Simulation summary

Formula, Symmetry, Theory, Shortest Cu–S bond length [Å], Shortest Zr–S bond length [Å], Shortest Ba–S bond length [Å]
Ba2CuZrS5, Cmc21, r2SCAN+rVV10, 2.22, 2.49, 3.04